HSE06+D3 predicts that PN₂Cl₅ in No. 1 has a unit-cell volume of 231.2 Å³, a number of formula units Z of 1 and a volume per atom of 28.90 Å³.

DFT (r2SCAN) predicts that lithium magnesium scandium selenide (LiMg₂ScSe₄) in No. 10 has a conventional cell volume of 163.2 Å³ and a number of atoms in the cell of 8.

r2SCAN+rVV10 gives caesium tribromide (CsBr₃) in No. 62 a unit-cell volume of 606.1 Å³ and a number of atoms in the cell of 16.

hybrid DFT (HSE06) predicts that the Nb-Mo-W-Pt compound Nb₆Mo₂WPt₃ in No. 71 has a unit cell volume of 397.8 Å³ and a number of formula units Z of 2.

DFT (r2SCAN) predicts that hafnium indium nitride (Hf₃InN₄) in No. 221 has a volume of the conventional unit cell (Z = 1) of 95.33 Å³ and a volume per atom of 11.92 Å³.

DFT-PBEsol predicts that copper (Cu) has a unit cell volume of 45.79 Å³ and a number of atoms in the cell of 4.

DFT (r2SCAN) predicts that NdGeH in Cmcm has a unit-cell volume (Z = 4) of 207.6 Å³ and a volume per atom of 17.30 Å³.

hybrid DFT (HSE06) gives the La-Pd-Au compound LaPd₄Au in No. 65 a cell volume V (12 atoms) of 228.3 Å³ and a volume per atom of 19.03 Å³.